DFT results

| crystal | space group | method | result |
|---|---|---|---|
| As1 Nb1 P1 Ta1 | Imm2 | PET-OMat-S (machine-learned potential) | unit cell volume 134.9 Å³; number of formula units Z 2; volume per atom 16.87 Å³ |
| Li3ThSnAs3 (lithium thorium tin arsenide) | R-3m | r2SCAN+rVV10 | unit cell volume (hexagonal axes, 48 atoms) 1059 Å³ |
| Br3 H1 Si1 | Pnma | r2SCAN+D4 | unit cell volume (Z = 4) 589.2 Å³ |
| Li3Fe5S8 | Pm | r2SCAN | unit cell volume (Z = 1) 320.5 Å³ |